First-principles data

compound & space group & method & refractive index n (λ → ∞) & ε$_∞$ & real refractive index (589 nm) & Δn(λ → ∞) & Δn at 589 nm & constringence \\
\hline
GaH2Cl3 & Cmcm & r2SCAN+rVV10 shifted to the HSE06 gap & 1.70 & 2.89 & 1.73 & 0.057 & 0.062 & 40 \\